Task: estimate the r2SCAN+rVV10 result for Bi1 Sb1 Te3 (No. 160).
Answer: vacuum level difference across the freestanding monolayer 0.07 eV